DFT (r2SCAN) run on scandium ruthenium telluride (Sc7Ru2Te2) in Imm2 finished: electron occupation of the 5p subshell per tellurium atom = 4.6, occupied Te 5p band centre relative to EF = -4.19 eV
r2SCAN+rVV10 run on Sn2I3Cl in C2/m finished: electron occupation of the 5s subshell per tin atom = 2.0, barycentre of the filled part of the Sn 5s band referenced to the valence band edge Ev = -5.15 eV, electron occupation of the 5p subshell per tin atom = 1.6, electron occupation of the 5p subshell per iodine atom = 5.2, barycentre of the filled part of the I 5p band referenced to the valence band edge Ev = -1.81 eV, electron occupation of the 3p subshell per chlorine atom = 5.5
DFT (r2SCAN) run on Mg6In2Al in P-62m finished: electron occupation of the 5s subshell per indium atom = 1.6, occupied In 5s band centre relative to EF = -5.70 eV, electron occupation of the 5p subshell per indium atom = 3.4, occupied In 5p band centre relative to EF = -2.61 eV, electron occupation of the 3p subshell per aluminum atom = 3.5, occupied Al 3p band centre relative to EF = -2.59 eV
r2SCAN+rVV10 run on sodium dysprosium chloride (Na3DyCl6) in P2_1/c finished: electron occupation of the 5d subshell per dysprosium atom = 1.7, electron occupation of the 3p subshell per chlorine atom = 5.6, barycentre of the filled part of the Cl 3p band referenced to the valence band edge Ev = -1.07 eV
r2SCAN+rVV10 run on Pb2Br3Cl in P3m1 finished: electron occupation of the 6s subshell per lead atom = 2.0, barycentre of the filled part of the Pb 6s band referenced to the valence band edge Ev = -6.30 eV, electron occupation of the 6p subshell per lead atom = 1.3, electron occupation of the 4p subshell per bromine atom = 5.4, barycentre of the filled part of the Br 4p band referenced to the valence band edge Ev = -1.59 eV, electron occupation of the 3p subshell per chlorine atom = 5.5
DFT (r2SCAN) run on radium strontium yttrium oxide (RaSr2Y6O12) in P-6 finished: electron occupation of the 4d subshell per yttrium atom = 1.2, barycentre of the filled part of the Y 4d band referenced to the valence band edge Ev = -1.84 eV, electron occupation of the 2p subshell per oxygen atom = 5.1, barycentre of the filled part of the O 2p band referenced to the valence band edge Ev = -1.24 eV
DFT (r2SCAN) run on intermetallic Fe2RhPt5 in Pbam finished: electron occupation of the 3d subshell per iron atom = 6.4, occupied Fe 3d band centre relative to EF = -4.11 eV, electron occupation of the 4d subshell per rhodium atom = 8.3, occupied Rh 4d band centre relative to EF = -2.74 eV, electron occupation of the 5d subshell per platinum atom = 9.0, occupied Pt 5d band centre relative to EF = -3.74 eV
DFT (r2SCAN) run on NiAs-type SnIr finished: electron occupation of the 5d subshell per iridium atom = 8.2, occupied Ir 5d band centre relative to EF = -2.55 eV, electron occupation of the 5s subshell per tin atom = 1.4, occupied Sn 5s band centre relative to EF = -7.84 eV, electron occupation of the 5p subshell per tin atom = 2.4, occupied Sn 5p band centre relative to EF = -3.71 eV
DFT (r2SCAN) run on scandium osmium boride (ScOs3B4) in Cmcm finished: electron occupation of the 3d subshell per scandium atom = 1.8, occupied Sc 3d band centre relative to EF = -3.17 eV, electron occupation of the 5d subshell per osmium atom = 6.8, occupied Os 5d band centre relative to EF = -4.04 eV, electron occupation of the 2p subshell per boron atom = 2.5, occupied B 2p band centre relative to EF = -5.14 eV
DFT (r2SCAN) run on sodium lithium iridium chloride (NaLi2IrCl6) in R3 finished: electron occupation of the 5d subshell per iridium atom = 7.4, barycentre of the filled part of the Ir 5d band referenced to the valence band edge Ev = -2.11 eV, electron occupation of the 3p subshell per chlorine atom = 5.5, barycentre of the filled part of the Cl 3p band referenced to the valence band edge Ev = -3.07 eV
r2SCAN+rVV10 run on C10H18N4O2 in P2_12_12 finished: electron occupation of the 2p subshell per carbon atom = 2.7, barycentre of the filled part of the C 2p band referenced to the valence band edge Ev = -5.06 eV, electron occupation of the 1s subshell per hydrogen atom = 0.7, barycentre of the filled part of the H 1s band referenced to the valence band edge Ev = -5.65 eV, electron occupation of the 2p subshell per oxygen atom = 4.7, barycentre of the filled part of the O 2p band referenced to the valence band edge Ev = -3.19 eV
DFT (r2SCAN) run on intermetallic Cu2AuSn in Ama2 finished: electron occupation of the 5p subshell per tin atom = 3.2, occupied Sn 5p band centre relative to EF = -3.91 eV
DFT (r2SCAN) run on YbPdIn in P-62m finished: electron occupation of the 5s subshell per indium atom = 1.0, occupied In 5s band centre relative to EF = -5.78 eV, electron occupation of the 5p subshell per indium atom = 2.0, occupied In 5p band centre relative to EF = -2.50 eV
r2SCAN+U run on rubidium barium plutonium oxide (RbBaPuO4) in I4mm finished: electron occupation of the 4p subshell per rubidium atom = 5.9, barycentre of the filled part of the Rb 4p band referenced to the valence band edge Ev = -9.87 eV, electron occupation of the 5p subshell per barium atom = 5.9, barycentre of the filled part of the Ba 5p band referenced to the valence band edge Ev = -11.66 eV, electron occupation of the 6d subshell per plutonium atom = 1.7, barycentre of the filled part of the Pu 6d band referenced to the valence band edge Ev = -3.15 eV
DFT (r2SCAN) run on intermetallic Mg8Zn2Sn in C2/m finished: electron occupation of the 3d subshell per zinc atom = 10, occupied Zn 3d band centre relative to EF = -7.60 eV, electron occupation of the 5s subshell per tin atom = 1.8, occupied Sn 5s band centre relative to EF = -7.62 eV, electron occupation of the 5p subshell per tin atom = 4.3, occupied Sn 5p band centre relative to EF = -2.81 eV
r2SCAN+U run on lithium neptunium oxide (Li6NpO6) in R-3m finished: electron occupation of the 6d subshell per neptunium atom = 1.8, barycentre of the filled part of the Np 6d band referenced to the valence band edge Ev = -3.02 eV, electron occupation of the 5f subshell per neptunium atom = 3.5, barycentre of the filled part of the Np 5f band referenced to the valence band edge Ev = -1.18 eV, electron occupation of the 2p subshell per oxygen atom = 5.0, barycentre of the filled part of the O 2p band referenced to the valence band edge Ev = -1.79 eV
DFT (r2SCAN) run on intermetallic CaAuCd in Pnma finished: electron occupation of the 5d subshell per gold atom = 9.8, occupied Au 5d band centre relative to EF = -4.77 eV, electron occupation of the 4d subshell per cadmium atom = 10, occupied Cd 4d band centre relative to EF = -9.15 eV
DFT (r2SCAN) run on lutetium iridium hydride (LuIrH3) in Cmcm finished: electron occupation of the 5d subshell per lutetium atom = 2.1, occupied Lu 5d band centre relative to EF = -4.67 eV, electron occupation of the 4f subshell per lutetium atom = 14, occupied Lu 4f band centre relative to EF = -5.47 eV, electron occupation of the 5d subshell per iridium atom = 8.0, occupied Ir 5d band centre relative to EF = -3.74 eV
DFT (r2SCAN) run on intermetallic MnRh2Al8 in Immm finished: electron occupation of the 3d subshell per manganese atom = 6.0, occupied Mn 3d band centre relative to EF = -2.28 eV, electron occupation of the 4d subshell per rhodium atom = 8.5, occupied Rh 4d band centre relative to EF = -3.50 eV, electron occupation of the 3p subshell per aluminum atom = 2.2, occupied Al 3p band centre relative to EF = -4.32 eV
DFT (r2SCAN) run on BaSbO3 in R-3 finished: electron occupation of the 5p subshell per barium atom = 5.9, barycentre of the filled part of the Ba 5p band referenced to the valence band edge Ev = -12.71 eV, electron occupation of the 5s subshell per antimony atom = 1.2, barycentre of the filled part of the Sb 5s band referenced to the valence band edge Ev = -7.51 eV, electron occupation of the 5p subshell per antimony atom = 1.2, barycentre of the filled part of the Sb 5p band referenced to the valence band edge Ev = -6.02 eV
DFT (r2SCAN) run on YHf2ZrN4 in Imma finished: electron occupation of the 4d subshell per yttrium atom = 1.7, occupied Y 4d band centre relative to EF = -4.28 eV, electron occupation of the 5d subshell per hafnium atom = 2.2, occupied Hf 5d band centre relative to EF = -4.76 eV, electron occupation of the 4d subshell per zirconium atom = 2.5, occupied Zr 4d band centre relative to EF = -3.88 eV
r2SCAN+rVV10 run on Ba3PdBi2 in Pnma finished: electron occupation of the 5p subshell per barium atom = 6.0, barycentre of the filled part of the Ba 5p band referenced to the valence band edge Ev = -13.88 eV, electron occupation of the 4d subshell per palladium atom = 9.6, barycentre of the filled part of the Pd 4d band referenced to the valence band edge Ev = -2.34 eV, electron occupation of the 6s subshell per bismuth atom = 1.8, barycentre of the filled part of the Bi 6s band referenced to the valence band edge Ev = -10.09 eV
DFT (r2SCAN) run on intermetallic Sr6PdZn in P-31c finished: electron occupation of the 4d subshell per palladium atom = 9.8, occupied Pd 4d band centre relative to EF = -3.10 eV, electron occupation of the 3d subshell per zinc atom = 10, occupied Zn 3d band centre relative to EF = -7.53 eV
r2SCAN+U+rVV10 run on CsYCoCl6 in C2 finished: electron occupation of the 5p subshell per cesium atom = 6.0, barycentre of the filled part of the Cs 5p band referenced to the valence band edge Ev = -6.05 eV, electron occupation of the 4d subshell per yttrium atom = 1.6, electron occupation of the 3d subshell per cobalt atom = 7.2, barycentre of the filled part of the Co 3d band referenced to the valence band edge Ev = -2.61 eV, electron occupation of the 3p subshell per chlorine atom = 5.6
DFT (r2SCAN) run on intermetallic ZrAuZn4 in P6/mmm finished: electron occupation of the 4d subshell per zirconium atom = 3.9, occupied Zr 4d band centre relative to EF = -2.16 eV, electron occupation of the 5d subshell per gold atom = 9.7, occupied Au 5d band centre relative to EF = -5.10 eV, electron occupation of the 3d subshell per zinc atom = 10, occupied Zn 3d band centre relative to EF = -7.72 eV
DFT (r2SCAN) run on La8O8Te3Se in P4/mmm finished: electron occupation of the 5d subshell per lanthanum atom = 1.3, barycentre of the filled part of the La 5d band referenced to the valence band edge Ev = -3.32 eV, electron occupation of the 4f subshell per lanthanum atom = 0.2, barycentre of the filled part of the La 4f band referenced to the valence band edge Ev = -2.58 eV, electron occupation of the 2p subshell per oxygen atom = 4.7, barycentre of the filled part of the O 2p band referenced to the valence band edge Ev = -3.31 eV
DFT (r2SCAN) run on Ba2MgPd4In3 in P-4m2 finished: electron occupation of the 5p subshell per barium atom = 6.0, occupied Ba 5p band centre relative to EF = -13.72 eV, electron occupation of the 4d subshell per palladium atom = 9.5, occupied Pd 4d band centre relative to EF = -2.92 eV, electron occupation of the 5s subshell per indium atom = 1.4, occupied In 5s band centre relative to EF = -5.57 eV
DFT (r2SCAN) run on intermetallic Mg2Ag3Ga8 in C2/m finished: electron occupation of the 4d subshell per silver atom = 9.7, occupied Ag 4d band centre relative to EF = -5.38 eV, electron occupation of the 4s subshell per gallium atom = 1.3, occupied Ga 4s band centre relative to EF = -6.18 eV, electron occupation of the 4p subshell per gallium atom = 2.3, occupied Ga 4p band centre relative to EF = -3.55 eV
DFT (r2SCAN) run on Ti2Ir2BiSb in Pm finished: electron occupation of the 3d subshell per titanium atom = 2.8, barycentre of the filled part of the Ti 3d band referenced to the valence band edge Ev = -1.74 eV, electron occupation of the 5d subshell per iridium atom = 8.1, barycentre of the filled part of the Ir 5d band referenced to the valence band edge Ev = -2.96 eV, electron occupation of the 6s subshell per bismuth atom = 1.7, barycentre of the filled part of the Bi 6s band referenced to the valence band edge Ev = -11.68 eV
DFT (r2SCAN) run on Sr2Pt in Pnnm finished: electron occupation of the 5d subshell per platinum atom = 9.6, occupied Pt 5d band centre relative to EF = -2.73 eV
DFT (r2SCAN) run on NpB12H12 in P1 finished: electron occupation of the 1s subshell per hydrogen atom = 0.9, barycentre of the filled part of the H 1s band referenced to the valence band edge Ev = -7.73 eV
r2SCAN+rVV10 run on BaS2H2 in P-3m1 finished: electron occupation of the 5p subshell per barium atom = 6.0, barycentre of the filled part of the Ba 5p band referenced to the valence band edge Ev = -11.59 eV, electron occupation of the 1s subshell per hydrogen atom = 0.6, barycentre of the filled part of the H 1s band referenced to the valence band edge Ev = -5.39 eV, electron occupation of the 3p subshell per sulfur atom = 5.1, barycentre of the filled part of the S 3p band referenced to the valence band edge Ev = -1.47 eV